First-principles data

We ran GFN1-xTB (tight binding) on indium gallium aluminum phosphide (InGaAlP$_{3}$) in P3m1, trigonal and found that its lowest optical phonon at the zone centre (negative if imaginary) is 50.33 cm⁻¹.
When thallium silver indium telluride (TlAg$_{2}$InTe$_{4}$) in I$\bar{4}$2m, tetragonal is calculated with HSE, the theoretical least direct gap is 0.17 eV.
We ran r²SCAN with spin-orbit coupling on Na$_{2}$MgSn intermetallic in P6$_{3}$/mmc, hexagonal and found that its inversion energy by r2SCAN (negative if inverted) is 0.41 eV.
When scandium aluminum boride (ScAlB) in P$\bar{3}$m1, trigonal is calculated with r²SCAN, the volume is 14.9 Å³/atom.
We ran r²SCAN on Cr5Te8 in P2/m and found that its formation energy is -0.39 eV/atom.
When Cs$_{2}$Au$_{2}$Cd intermetallic in Immm, orthorhombic is calculated with r²SCAN, the density is 7.54 g/cm³, the energy above competing phases is 67 meV/atom, the cohesive energy is 2.10 eV/atom and the states at Fermi level is 0.49 per eV per atom.
When calcium molybdenum oxide (CaMo$_{2}$O$_{4}$) in I4$_{1}$/amd, tetragonal is calculated with r²SCAN+U, the formation energy is -2.36 eV/atom.
When potassium palladium chloride (K$_{2}$PdCl$_{4}$) in P4/mmm, tetragonal is calculated with GGA-PBEsol, the lowest optical phonon at the zone centre (negative if imaginary) is 77.74 cm⁻¹, the mean lattice thermal conductivity at 300 K is 0.597 W/(m K), the lattice thermal conductivity across the c axis at 300 K is 0.612 W/(m K), the lattice thermal conductivity along the c axis at 300 K is 0.565 W/(m K) and the mean lattice thermal conductivity at 300 K with a single isotope of each element is 0.599 W/(m K).
We ran GGA-PBEsol on Nb$_{3}$Al$_{5}$ intermetallic in Pmmm, orthorhombic and found that its longest distance from Al to its first shell of neighbours is 3.022 Å.
When Pt$_{2}$CuIn intermetallic in P4/mmm, tetragonal is calculated with GGA-PBEsol, the phonon-limited resistivity at 300 K along the best direction is 3.43 μΩ cm, the ratio of the highest to the lowest resistivity by direction is 1.27, the phonon-limited resistivity at 77 K by Ziman's formula is 0.79 μΩ cm, the rise of the phonon-limited resistivity with temperature at 300 K is 0.35 % per K, the Drude lifetime of the electrons at 300 K is 31.3 fs and the plasma energy in PBEsol is 6.26 eV.
When calcium beryllium silicide (Ca$_{3}$Be$_{4}$Si$_{4}$) in I4/mmm, tetragonal is calculated with r²SCAN, the theoretical band gap is 0.00 eV.
When Rh2MnSi in Pnma is calculated with r²SCAN, the bulk modulus is 172 GPa.